Q: What does r²SCAN give for a (101̄)-oriented monoclinic Fe₄Ga₁₃ surface [C2/m, No. 12] (remark: perhaps lowered by a distortion)?
A: The specific surface energy is 1.04 J/m².

Task: estimate the r2SCAN+rVV10 result for P3121 GaAsO4(0001) on R-3c NaNO3(0001).
Answer: shortest nearest-neighbour distance across the interface 1.95 Å